Compound; Space group; Theory; Result
orthorhombic LaAu2Pt3; #65; LDA; volume of the conventional unit cell (Z = 2) 226.2 Å³
monoclinic K3SmAs2S8; #15; revTPSS; volume of the conventional unit cell (56 atoms) 1619 Å³
MgCu2HfTe4; I-4; PET-MAD-S 1.6 (machine-learned potential); volume of the conventional unit cell (Z = 2) 476.5 Å³
monoclinic Rb2Sc2PaSe6; #12; r2SCAN+rVV10; "volume of the conventional unit cell 674.5 Å³; number of atoms in the cell 22"
triclinic AlTiO3; #2; r2SCAN+U; "volume of the conventional unit cell 96.40 Å³; number of formula units Z 2; volume per atom 9.640 Å³"
monoclinic InGa2BSb3P; #8; PET-OMAD-S (machine-learned potential); volume of the conventional unit cell (16 atoms) 396.2 Å³
tetragonal Ti2AgHg; #129; r2SCAN; "volume of the conventional unit cell 145.0 Å³; number of atoms in the cell 8"
tetragonal TaNi7As2; #139; MACE-MPA-0 (machine-learned potential); "volume of the conventional unit cell 264.1 Å³; number of atoms in the cell 20"